Simulation summary

With DFT (r2SCAN), we obtain for LiNbWO6 in P-421m (remark: without LO-TO splitting) an ω$_{max}$(Γ) of 975 1/cm.